Compound & Symmetry & Method & Calculated direct band gap with SOC [eV] \\
\hline
Cs3TlBr6 & P21/c & r2SCAN+rVV10 & 2.27 \\